Calculated properties

Compound  Symmetry  Theory  Remark  Result
orthorhombic CaWB4  Pbam, no. 55  r²SCAN  -  cell volume 252.7 Å³; number of atoms in the cell 24
MgZnO2  Ima2  rigid-ion Morse (force field)  -  cell volume 380.2 Å³; number of formula units Z 8; volume per atom 11.88 Å³
L10 NiFe  P4/mmm  GGA-PBE  -  cell volume V (2 atoms) 22.91 Å³
orthorhombic MnSnO4  Cmmm, no. 65  MACE-MPA-0 (machine-learned potential)  -  cell volume V 134.0 Å³; number of atoms in the cell 12; volume per atom 11.17 Å³
tetragonal Zn3SeTe2  I-4m2, no. 119  SevenNet-l3i5 (machine-learned potential)  -  cell volume V (12 atoms) 330.2 Å³
tetragonal LaRhAs  I41md, no. 109  r²SCAN  -  cell volume (12 atoms) 264.4 Å³
cubic WCu7  Fm-3m, no. 225  BEEF-vdW  -  volume of the conventional unit cell (Z = 4) 415.3 Å³
rhombohedral scandium carbodiimide  R-3c, no. 167  r²SCAN  -  conventional cell volume (hexagonal axes) 890.3 Å³; number of atoms in the cell 66
tetragonal SrAu2Zn2  P4/nmm, no. 129  GGA-PBEsol  -  volume of the unit cell 207.5 Å³; number of atoms in the cell 10
orthorhombic AlCoRhNi  Pmmm, no. 47  r²SCAN  doubtful  unit cell volume 49.16 Å³; number of formula units Z 1
trigonal InAl5P4As2  P3m1, no. 156  optB88-vdW  -  unit-cell volume 271.1 Å³; number of formula units Z 1
orthorhombic Cs2CoO3  I212121, no. 24  r²SCAN+U  -  volume of the unit cell (24 atoms) 627.4 Å³
tetragonal YScV2O8  I-4, no. 82  GAM  -  volume of the conventional unit cell (Z = 2) 278.5 Å³
monoclinic Y2BiSbSe6  Pm, no. 6  r²SCAN  -  cell volume V 271.6 Å³; number of atoms in the cell 10; volume per atom 27.16 Å³
YAlO3  R-3c  AM05  -  unit cell volume (hexagonal axes) 304.1 Å³; number of formula units Z 6; volume per atom 10.14 Å³
MgZn3S3Te  P3m1  GGA-PBEsol  -  unit cell volume (16 atoms) 354.7 Å³; volume per atom 22.17 Å³